[r2SCAN] VFeSb (F-43m): total spin moment = 0.00 μB/formula unit
[LDA] molysite (FeCl3) (R-3) (remark: not the ground state): magnetic moment per formula unit = 4.84 μB